## Ti6SnTe (Pm-3)
r2SCAN+rVV10 results
conventional cell volume (8 atoms): 142.1 Å³

## ZnNi2O4 (Fd-3m)
PBEsol results
conventional cell volume: 544.2 Å³
number of atoms in the cell: 56